Computed values

Crystal; Space group; Functional; Result
Pd5Cu3; P4/mmm; r²SCAN; "cell volume V 109.5 Å³; number of formula units Z 1"
LaCuGe2Si; I4mm; MACE-MPA-0 (machine-learned potential); "cell volume V 193.8 Å³; number of formula units Z 2; volume per atom 19.38 Å³"
Hf3SnO8; P4/mmm; MACE-MPA-0 (machine-learned potential); cell volume V (12 atoms) 131.4 Å³
LuPdAl; P-62m; PBE; cell volume V (Z = 3) 173.7 Å³
Hf6WSi; Pm-3; HSE06; "cell volume V 162.3 Å³; number of formula units Z 1; volume per atom 20.29 Å³"
NaLi6SbO6; R-3m; r²SCAN; "cell volume V (hexagonal axes) 409.9 Å³; number of formula units Z 3"
KSrI3; Cmcm; r²SCAN; cell volume V (Z = 4) 884.9 Å³
Ti2Co3Ga; R-3m; WC; "cell volume V (hexagonal axes, Z = 3) 226.0 Å³; volume per atom 12.56 Å³"
PdInO2; R-3m; SevenNet-0 (machine-learned potential); cell volume V (hexagonal axes, 12 atoms) 180.2 Å³
Cs2NaMoCl6 double perovskite; -; r2SCAN+U+rVV10; "cell volume V 1116 Å³; number of formula units Z 4; volume per atom 27.89 Å³"
ScAg3Sb2; R-3m; r2SCAN+rVV10; cell volume V (hexagonal axes, Z = 3) 421.0 Å³
molybdenum trichloride (MoCl3); Pm-3m; r2SCAN+U+rVV10; "cell volume V 118.1 Å³; number of atoms in the cell 4"